First-principles data

Calculations on Ag2Ba [P6/mmm, no. 191] with r²SCAN yield a cell volume V of 89.46 Å³ and a number of atoms in the cell of 3.

With PBEsol, we obtain for Re4S4Te3Se [R3m] a unit-cell volume (hexagonal axes) of 733.4 Å³, a number of formula units Z of 3 and a volume per atom of 20.37 Å³.

With PET-MAD-S 1.6 (machine-learned potential), we obtain for ordered ThAs0.75P0.25 [Im-3m, no. 229] a unit cell volume (16 atoms) of 378.9 Å³.

With r²SCAN+rVV10, we obtain for Br8GaIn2Pa [P2/m, no. 10] a unit cell volume of 443.3 Å³ and a number of atoms in the cell of 12.

With r²SCAN, we obtain for LiMn2Rh3 [P4/mmm, no. 123] a volume of the unit cell (6 atoms) of 79.43 Å³.

Calculations on Zr2Pt4AlSi3 [P-4m2] with r²SCAN yield a cell volume of 163.2 Å³ and a number of formula units Z of 1.

With N12, we obtain for Al2MgTe4 [I-4, no. 82] a cell volume V of 446.6 Å³ and a number of atoms in the cell of 14.

With PET-MAD-S 1.6 (machine-learned potential), we obtain for Fr6SSeTe2 [P3, no. 143] a conventional cell volume of 470.2 Å³ and a number of formula units Z of 1.